{"formula": "tetragonal Pd15Ga4Bi", "sg": "P4/mmm", "xc": "r2SCAN", "states at the Fermi level per eV per atom of its element (Pd 4d)": 0.68, "states at the Fermi level per eV per atom of its element (Ga 4s)": 0.20, "states at the Fermi level per eV per atom of its element (Ga 4p)": 0.17, "states at the Fermi level per eV per atom of its element (Bi 6s)": 0.028, "states at the Fermi level per eV per atom of its element (Bi 6p)": 0.23}
{"formula": "cubic AgAu7", "sg": "Fm-3m", "xc": "r2SCAN", "states at the Fermi level per eV per atom of its element (Ag 4d)": 0.034, "states at the Fermi level per eV per atom of its element (Au 5d)": 0.083}